Within r²SCAN, ordered inverse spinel Mg₂TiO₄ is found to have a thermal expansion coefficient along the a axis at 300 K of 7.2 ppm/K, a thermal expansion coefficient along the b axis at 300 K of 7.2 ppm/K and a linear thermal expansion coefficient along the c axis at 300 K of 8.3 ppm/K. In the lab, Mg2TiO4 (Fd-3m) shows a linear thermal expansion coefficient of 10.97 10⁻⁶/K (298 to 1273 K). In the lab, Mg2TiO4 (qandilite, Fd-3m) shows a linear thermal expansion coefficient of 8.3 10⁻⁶/K (powder, 298 K, 25 C term of polynomial fit to lattice parameters over 25-890 C, high-temperature XRD).